Simulation summary

compound & space group & method & result \\
\hline
GaLa3Si & P2_1/m & r²SCAN & V_zz(Ga) -4.41 ×10²¹ V/m²; Ga quadrupolar asymmetry parameter η_Q 0.47; magnitude of the Ga quadrupole coupling constant 18.2 MHz; highest Ga NQR frequency 9.44 MHz; V_zz(Si) -2.00 ×10²¹ V/m²; Si quadrupolar asymmetry parameter η_Q 0.34 \\
Cu2PbCs2Cl6 & C2/m & r2SCAN+rVV10 & V_zz(Cu) 11.5 ×10²¹ V/m²; Cu quadrupolar asymmetry parameter η_Q 0.01; magnitude of the Cu quadrupole coupling constant 61.2 MHz; highest Cu NQR frequency 30.6 MHz \\
Mg2RhSi2 & C2/m & r²SCAN & V_zz(Rh) -6.97 ×10²¹ V/m²; Rh quadrupolar asymmetry parameter η_Q 0.15 \\
MnFr4Sb2Cl12 & R-3m & r2SCAN+U+rVV10 & V_zz(Mn) -0.23 ×10²¹ V/m²; Mn quadrupolar asymmetry parameter η_Q 0.02; magnitude of the Mn quadrupole coupling constant 1.84 MHz; highest Mn NQR frequency 0.552 MHz; V_zz(Sb) -8.82 ×10²¹ V/m²; Sb quadrupolar asymmetry parameter η_Q 0.01 \\
NiCaH3BP2O10 & C2/c & r2SCAN+U & V_zz(Ca) -0.92 ×10²¹ V/m²; Ca quadrupolar asymmetry parameter η_Q 0.41; magnitude of the Ca quadrupole coupling constant 0.911 MHz; highest Ca NQR frequency 0.192 MHz; V_zz(Ni) 1.01 ×10²¹ V/m²; Ni quadrupolar asymmetry parameter η_Q 0.45 \\
Cr2AlB2 & P4/mbm & r²SCAN & V_zz(Cr) -0.21 ×10²¹ V/m²; Cr quadrupolar asymmetry parameter η_Q 0.32; magnitude of the Cr quadrupole coupling constant 0.775 MHz; highest Cr NQR frequency 0.394 MHz; V_zz(Al) -0.21 ×10²¹ V/m²; Al quadrupolar asymmetry parameter η_Q 0.00 \\
AlZn3Ni2La2 & Cm & r²SCAN & V_zz(Al) 1.75 ×10²¹ V/m²; Al quadrupolar asymmetry parameter η_Q 0.09; magnitude of the Al quadrupole coupling constant 6.19 MHz; highest Al NQR frequency 1.85 MHz \\
Ni3Ag2F8 & C2/m & r2SCAN+U & V_zz(Ag) -4.08 ×10²¹ V/m²; Ag quadrupolar asymmetry parameter η_Q 0.36 \\